Calculated properties

Formula & Symmetry & Theory & Result \\
\hline
Hg2SSe & P3m1 & PBEsol+U & unit-cell volume (4 atoms) 109.0 Å³; volume per atom 27.25 Å³ \\
Sc₃Hf₂N₄ & R3̄m, rhombohedral & PET-OMat-S (machine-learned potential) & cell volume V (hexagonal axes) 351.7 Å³; number of atoms in the cell 27 \\